Computed values

- triclinic NaMg2(SO3)2(OH)·H2O in P-1, #2: r²SCAN+rVV10 50 K vibrational entropy 16 J/(mol K), 100 K vibrational entropy 62 J/(mol K), 200 K vibrational entropy 165 J/(mol K), 298 K vibrational entropy 253 J/(mol K), 600 K vibrational entropy 458 J/(mol K), 1000 K vibrational entropy 632 J/(mol K)